Task: estimate the GGA-PBEsol result for Ta2WMoP4 (P-6m2).
Answer: cell volume 118.4 Å³ and number of atoms in the cell 8

Q: What does GGA-PBE give for orthorhombic W₂Pb₆O₁₀Br₃Cl (Amm2)?
A: The conventional cell volume is 882.9 Å³ and the number of atoms in the cell is 44.

Task: estimate the r²SCAN result for orthorhombic ZnCdMgTe₃ (Imm2).
Answer: unit cell volume (Z = 2) 389.5 Å³

Task: estimate the HSE06+D3(BJ) result for rhombohedral CH₆F₆N₃As (R-3m).
Answer: cell volume V (hexagonal axes) 1011 Å³ and number of atoms in the cell 102